Within r²SCAN+rVV10, monoclinic N2S3Cl2 in P21, no. 4 is found to have a volume of the unit cell (Z = 2) of 301.1 Å³ and a volume per atom of 21.51 Å³.

monoclinic FeS2I in C2/m, no. 12 was studied in DFT (PBEsol), where its volume of the unit cell (Z = 2) equals 155.1 Å³ and its volume per atom equals 19.38 Å³.

Within DFT (r2SCAN), MgCd4O5 in I-4 is found to have a volume of the unit cell (20 atoms) of 305.0 Å³.

VMnCd in I4mm was studied in MACE-MPA-0 (machine-learned potential), where its volume of the unit cell equals 91.22 Å³, its number of atoms in the cell equals 6 and its volume per atom equals 15.20 Å³.